Computed values

We ran r2SCAN with HSE06 band edges on largely disordered Ca on amorphous HfO2, interfacial oxygen 2 nm⁻² (remark: a learned potential made the glass; doubtful) and found that its hole injection barrier is 4.702 eV.
We ran r2SCAN on La4CO3 (space group P2/c) and found that its reflectance at a wavelength of 450 nm is 14 %, its reflectance at a wavelength of 550 nm is 23 %, its reflectance at a wavelength of 633 nm is 25 % and its reflectance at a wavelength of 650 nm is 25 %.
When HfRh4Zn2In (space group P4/mmm) is calculated with PBEsol + SOC, the highest phonon energy ħω_max is 30 meV.
We ran r2SCAN on YTi4N6 (space group Cmcm) and found that its reflectance at a wavelength of 450 nm is 40 %, its reflectance at a wavelength of 550 nm is 32 %, its reflectance at a wavelength of 633 nm is 28 % and its reflectance at a wavelength of 650 nm is 27 %.
When Al5As2PSe3 (space group Pmm2) is calculated with r2SCAN, the average on-site force constant of Al is 170 N/m, the average on-site force constant of As is 185 N/m, the average on-site force constant of P is 193 N/m and the average on-site force constant of Se is 131 N/m.
We ran MACE-MPA-0 (machine-learned potential) on Cu6GeO8 (space group Fm-3m) (at 6 GPa) and found that its V/N is 12.3 Å^3/atom.
When Ba3CoSb2O9 (space group P63/mmc) is calculated with r2SCAN+U, the NN Sb–O separation is 1.93 angstrom, the NN Co–O separation is 2.11 angstrom and the NN Ba–O separation is 2.93 angstrom.
When ZrPd2P2 (space group P-3m1) is calculated with r2SCAN, the λ_dip (reflectance) is 570 nm and the R at the reflectance dip is 42 %.